With r2SCAN+rVV10, we obtain for ZrTaSi2 (P4/mmm) a volume of the conventional unit cell (4 atoms) of 72.12 Å³ and a volume per atom of 18.03 Å³.

Calculations on SrMgNiPdSi2 (P2/m) with r2SCAN yield a conventional cell volume of 221.3 Å³ and a number of formula units Z of 2.

Calculations on CsGaSe2 (C2/m, no. 12) with r2SCAN+rVV10 yield a unit cell volume (16 atoms) of 533.0 Å³.

Calculations on Bi2Te3 (C2/m) with rVV10 yield a cell volume of 715.2 Å³ and a number of formula units Z of 4.

Calculations on MgHfIrIn (F-43m, no. 216) with PBEsol yield a cell volume (16 atoms) of 278.3 Å³ and a volume per atom of 17.39 Å³.

Calculations on shandite-type Rh3Sn2S2 with r2SCAN yield a conventional cell volume (hexagonal axes) of 373.1 Å³, a number of formula units Z of 3 and a volume per atom of 17.77 Å³.

Calculations on KCdAs (P63/mmc, no. 194) with r2SCAN yield a volume of the conventional unit cell (6 atoms) of 178.6 Å³ and a volume per atom of 29.77 Å³.

With PET-MAD-S 1.6 (machine-learned potential), we obtain for ZrTiN (Cmmm, no. 65) a unit cell volume (Z = 4) of 170.4 Å³.